Computed values

Q: What does r2SCAN give for Ca2AlSi (P21/m)?
A: The energy above the ground-state hull is 35 meV/atom, the cohesive energy (E_coh) is 3.57 eV/atom, the total DOS at the Fermi energy is 0.41 per eV per atom, the band value of the electronic specific heat coefficient is 3.84 mJ/(mol K²) and the ρ_calc is 2.15 g/cc.

Q: What does r2SCAN+rVV10 give for a-Ge30Se36Te34 (remark: a learned potential made the glass)?
A: The vibrational entropy S_vib at room temperature is 5.23 k_B per atom and the zero point energy EZP is 24.5 meV/atom.

Q: What does PBEsol+DMFT give for Ni2TiSi6 (P-3m1, No. 164)?
A: The coefficient of the T-linear term in the electronic heat capacity is 9.090 mJ/(mol K²).

Q: What does PBEsol+DMFT give for Zr2Ir3Ni3 (Pmmm)?
A: The coefficient of the T-linear term in the electronic heat capacity is 21.984 mJ/(mol K²).

Q: What does PBEsol+DMFT give for V2Au2Al3Ga (Fmmm)?
A: The coefficient of the T-linear term in the electronic heat capacity is 30.128 mJ/(mol K²).

Q: What does PET-OMAD-S (machine-learned potential) give for ScAl3Ir4 (Im-3m)?
A: The mean coefficient of linear thermal expansion at room temperature is 7.589 ×10⁻⁶ K⁻¹, the mode-averaged Grüneisen parameter at room temperature is 1.839, the isobaric heat capacity Cp at room temperature is 182.08 J/(mol K) and the entropy at 298.15 K is 221.84 J/(mol K).

Task: estimate the r2SCAN result for Ga3RhSc3Si2 (P-62m, No. 189).
Answer: energy above the ground-state hull 0.0 meV/atom, cohesive energy (E_coh) 4.76 eV/atom, total DOS at the Fermi energy 0.27 per eV per atom, band value of the electronic specific heat coefficient 5.67 mJ/(mol K²) and ρ_calc 5.54 g/cc

Task: estimate the r2SCAN result for Bi2O5P (C2/c, No. 15).
Answer: S_vib(50 K) 30.4 J/(mol K), S_vib(100 K) 75.2 J/(mol K), S_vib(200 K) 146.4 J/(mol K), S_vib(298 K) 200.8 J/(mol K), S_vib(600 K) 316.0 J/(mol K) and S_vib(1000 K) 411.2 J/(mol K)

Task: estimate the r2SCAN result for Cd2OTe (I-42d).
Answer: constant-volume heat capacity at 50 K 41.6 J/(mol K), constant-volume heat capacity at 100 K 65.2 J/(mol K), constant-volume heat capacity at 200 K 84.8 J/(mol K), constant-volume heat capacity at 298 K 92.0 J/(mol K), constant-volume heat capacity at 600 K 97.6 J/(mol K) and constant-volume heat capacity at 1000 K 98.8 J/(mol K)

Q: What does r2SCAN give for Ga3AlBAs5 (Imm2)?
A: The min. optical phonon freq. at Γ (imag. as negative) is 61.47 1/cm, the mean coefficient of linear thermal expansion at room temperature is 5.248 ×10⁻⁶ K⁻¹, the mode-averaged Grüneisen parameter at room temperature is 0.726, the isobaric heat capacity Cp at room temperature is 222.8 J/(mol K) and the entropy at 298.15 K is 289.1 J/(mol K).

Q: What does PBEsol+DMFT give for TiCu2Al (P4/mmm) (P4/mmm order with 33% unlike pairs)?
A: The coefficient of the T-linear term in the electronic heat capacity is 11.940 mJ/(mol K²).

Task: estimate the r2SCAN result for Sc5Ga2Sn2 (Cmce).
Answer: energy above the ground-state hull 38 meV/atom, cohesive energy (E_coh) 4.27 eV/atom, total DOS at the Fermi energy 0.50 per eV per atom, band value of the electronic specific heat coefficient 10.71 mJ/(mol K²), ρ_calc 5.01 g/cc and formation energy with SOC -0.683 eV/atom